Calculations on Fe₆Pt₂PdNi [No. 99] with GGA-PBEsol (remark: another spin order may be lower) yield a total spin moment of 17.92 μB/formula unit.
With r2SCAN+rVV10, we obtain for La₂Pa₂Se₇ [No. 44] a total spin moment of 1.93 μB/formula unit.